compound; space group; system; functional; remark; result; experiment
MgO; -; -; WC; -; "calculated largest energy gap near the Fermi level 4.805 eV; calculated E_LUMO − E_HOMO 4.805 eV"; band gap = 8.0 eV (rock-salt, approximate value)
HgAsP; P3m1; -; HSE06+D3(BJ); -; volume 23.6 Å3/atom; -
orthorhombic O9Ti3Y2; Pnma, orthorhombic; -; r2SCAN meta-GGA; -; E_form -3.53 eV atom⁻¹; -
La8P4S3; C2/m; neutral La vacancy (next to 3 P and 3 S), 30-atom cell; mBEEF; -; density of states within about 0.4 eV of the Fermi energy 0.493 states/eV per atom; -
C15H12N2O2S; P21; -; r²SCAN+rVV10; -; volume 9.9 Å3/atom; -
monoclinic CSe5Ti4; C2/m, monoclinic; -; r2SCAN meta-GGA; -; "carbon electric field gradient (Vzz) -1.16 ×10²¹ V/m²; C quadrupolar asymmetry parameter ηQ 0.01"; -
NbMoS4; P2/m; -; r²SCAN+D3(BJ); -; "mass density 4.678 g/cm³; average nearest-neighbour interatomic distance 2.434 Å; a 5.673 Å; cell parameter along the b axis 3.281 Å; c 6.355 Å; conventional unit cell angle β 107.9 deg"; -
tetragonal B2Ca2GeO7; P-421m, tetragonal; -; r2SCAN meta-GGA; -; incompressibility 145 GPa; -
rhombohedral Au3Ca2Sr2; R-3m, rhombohedral; -; r2SCAN meta-GGA; -; "strontium electric field gradient (Vzz) -1.07 ×10²¹ V/m²; Sr quadrupolar asymmetry parameter ηQ 0.00; magnitude of e²qQ/h at the Sr site 7.89 MHz; highest nuclear quadrupole resonance frequency of strontium 1.31 MHz; calcium electric field gradient (Vzz) 1.25 ×10²¹ V/m²; Ca quadrupolar asymmetry parameter ηQ 0.00"; -
orthorhombic NSiV3; Cmcm, orthorhombic; -; r2SCAN meta-GGA; -; "silicon electric field gradient (Vzz) 2.27 ×10²¹ V/m²; Si quadrupolar asymmetry parameter ηQ 0.95; nitrogen electric field gradient (Vzz) -1.25 ×10²¹ V/m²; N quadrupolar asymmetry parameter ηQ 0.48; magnitude of e²qQ/h at the N site 0.619 MHz; highest nuclear quadrupole resonance frequency of nitrogen 0.538 MHz"; -
monoclinic O2Zr; -; C-Ti pair (C_O–Ti_Zr); HSE06 hybrid DFT; -; "metastable transition level (+4/+5) above Ev 1.82 eV; metastable transition level (+4/+5) below Ec 3.38 eV; metastable transition level (+3/+4) above Ev 2.63 eV; metastable transition level (+3/+4) below Ec 2.58 eV; metastable triple donor level (+2/+3) above Ev 2.45 eV; metastable triple donor level (+2/+3) below Ec 2.76 eV"; -
tetragonal CoNi6Zr; P4/mmm, tetragonal; -; EAM (force field); -; incompressibility 163 GPa; -
tetragonal Ag2CaO4; I41/a, tetragonal; conduction electrons; r²SCAN + SOC; The undoped crystal's own electrons and holes change the coefficient by 10 μV/K or more up to 10¹⁸ per cm³ at 900 K, and the second set's often at heavier doping and lower temperature too. Those values hang on the gap, and on giving electrons and holes the same relaxation time. r2SCAN usually makes a gap too narrow. HSE06 gives these bands a gap of 2.48 eV; "absolute Seebeck coefficient S(T = 600 K) at doping level N = 1e+18 cm⁻³ -674 uV/K; absolute Seebeck coefficient S(T = 600 K) at doping level N = 1e+19 cm⁻³ -476 uV/K; absolute Seebeck coefficient S(T = 600 K) at doping level N = 1e+20 cm⁻³ -280 uV/K; absolute Seebeck coefficient S(T = 600 K) at doping level N = 1e+21 cm⁻³ -106 uV/K"; -
hexagonal Fe3S2Sn; P63/mmc, hexagonal; -; DFT-LDA; -; incompressibility 59 GPa; -
orthorhombic Co2CuGe2; Pnma, orthorhombic; -; r2SCAN meta-GGA; -; volume 12.8 Å3/atom; -
hexagonal InNi6Sb; P-6m2, hexagonal; -; MACE-MPA-0 (machine-learned potential); -; "polycrystalline transverse sound velocity 2.585 km/s; elastic Debye temperature θD 367.4 K"; -